- GaSiBO5 [P1, triclinic]: r2SCAN unit cell volume 844.0 Å³, number of atoms in the cell 80
- In3BP4 [P-43m, cubic]: GFN1-xTB (tight binding) unit cell volume 179.0 Å³, number of atoms in the cell 8
- In2AlPSb2 [Cm]: r2SCAN volume of the unit cell (12 atoms) 357.1 Å³, volume per atom 29.75 Å³
- MgPd5Ag2 [P2/m, monoclinic]: r2SCAN unit cell volume (8 atoms) 124.7 Å³
- Cs4Sn3PbSb4 [P3m1, trigonal]: HSE06 cell volume V (12 atoms) 504.3 Å³, volume per atom 42.03 Å³
- AlB2-type MnB2: AM05 unit cell volume (Z = 1) 22.11 Å³
- Mo3O [P-31c]: PBEsol conventional cell volume (16 atoms) 208.5 Å³, volume per atom 13.03 Å³
- InLiO [P4/mmm, tetragonal]: rSCAN volume of the conventional unit cell 39.81 Å³, number of atoms in the cell 3
- CaMgPd6 [P4/mmm, tetragonal]: r2SCAN unit cell volume 129.1 Å³, number of formula units Z 1
- ScTiH6 [R-3m, rhombohedral]: r2SCAN volume of the unit cell (hexagonal axes) 148.6 Å³, number of atoms in the cell 24
- VRu2Ni [P4/mmm]: r2SCAN+rVV10 unit cell volume (4 atoms) 49.88 Å³, volume per atom 12.47 Å³
- K2Pb3C3O9F2 [P63/mmc, hexagonal]: PBE+D3(BJ) cell volume 571.3 Å³, number of atoms in the cell 38, volume per atom 15.03 Å³
- Ti2VCo [Fm-3m, cubic]: r2SCAN cell volume V 229.6 Å³, number of atoms in the cell 16
- MgZr3Ir2NiAl2 [Amm2, orthorhombic]: LDA cell volume (18 atoms) 297.4 Å³
- MnSbTe3 [C2/m, monoclinic]: LDA cell volume (20 atoms) 563.0 Å³
- Hf3SiC [Cmcm]: PBEsol unit-cell volume 321.7 Å³, number of formula units Z 4
- chalcopyrite AuInTe2: r2SCAN+rVV10 unit cell volume (16 atoms) 524.3 Å³
- Nb4Mo8IrRh3 [Cm, monoclinic]: PET-MAD-S 1.6 (machine-learned potential) unit cell volume (Z = 2) 504.5 Å³
- GeSiSe3 [C2/m, monoclinic]: rev-vdW-DF2 volume of the unit cell 499.4 Å³, number of atoms in the cell 20
- Nb3Mo3GaGe [R3, rhombohedral]: HISS cell volume V (hexagonal axes) 378.0 Å³, number of atoms in the cell 24
- CaCrMnP2 [I-4m2]: r2SCAN unit-cell volume (Z = 2) 176.2 Å³
- CdMg5Te6 [P3m1, trigonal]: PBEsol conventional cell volume (12 atoms) 402.5 Å³
- CuBe2BS4 [Pmn21, orthorhombic]: r2SCAN cell volume V 229.0 Å³, number of atoms in the cell 16, volume per atom 14.31 Å³
- RbAgF3 [I4/mcm, tetragonal]: r2SCAN cell volume 330.8 Å³, number of atoms in the cell 20